First-principles data

We ran r2SCAN on CsHSi2O5 (#62) and found that its unit-cell volume is 567.0 Å³ and its number of atoms in the cell is 36. We ran PBE+D3(BJ) on W2MoS5Te (#8) and found that its unit cell volume (Z = 2) is 335.5 Å³ and its volume per atom is 18.64 Å³. We ran r2SCAN+rVV10 on yttrium copper indium telluride (Y2CuInTe4) (#63) and found that its cell volume V (Z = 4) is 961.9 Å³. We ran PET-OMat-S (machine-learned potential) on vanadium aluminum germanide (V6AlGe) (#38) and found that its unit-cell volume is 220.0 Å³, its number of formula units Z is 2 and its volume per atom is 13.75 Å³. We ran PBEsol on the Ta-Nb-Co compound TaNbCo10 (#12) and found that its volume of the unit cell is 270.4 Å³, its number of formula units Z is 2 and its volume per atom is 11.27 Å³. We ran r2SCAN+U+rVV10 on lanthanum copper oxide (La10Cu7O22) (#65) and found that its volume of the conventional unit cell is 1076 Å³, its number of formula units Z is 2 and its volume per atom is 13.80 Å³. When Pb4Bi (P-3m1) is calculated with r2SCAN, the unit-cell volume is 156.7 Å³ and the number of atoms in the cell is 5. We ran PBE+U on the Er-Eu-Zn compound Er4EuZn15 (#166) and found that its unit cell volume (hexagonal axes, Z = 3) is 1162 Å³ and its volume per atom is 19.37 Å³. We ran MACE-MPA-0 (a learned potential that was trained on PBE), at its own relaxed structure and not DFT's on cubic BP and found that its volume of the unit cell is 92.88 Å³ and its number of formula units Z is 4. When cesium thallium magnesium bromide (CsTlMgBr6) (#149) is calculated with r2SCAN+rVV10, the cell volume V is 341.3 Å³ and the number of atoms in the cell is 9. When cadmium osmium fluoride (CdOsF6) (#148) is calculated with r2SCAN, the unit-cell volume (hexagonal axes, Z = 3) is 340.8 Å³ and the volume per atom is 14.20 Å³. When cadmium aluminum gallium telluride (CdAlGaTe4) (#82) is calculated with MS2, the unit cell volume is 451.1 Å³, the number of formula units Z is 2 and the volume per atom is 32.22 Å³. When Cs3TaPo4 (#217) is calculated with PBEsol, the conventional cell volume (Z = 2) is 776.7 Å³ and the volume per atom is 48.54 Å³. We ran r2SCAN on the Na-Ba-Pt compound NaBa7Pt (#107) and found that its unit cell volume (Z = 2) is 1037 Å³. When TaSiC2 (#115) is calculated with r2SCAN, the cell volume is 49.36 Å³ and the number of atoms in the cell is 4. When niobium carbide (NbC) (#187) is calculated with r2SCAN, the conventional cell volume (2 atoms) is 23.30 Å³.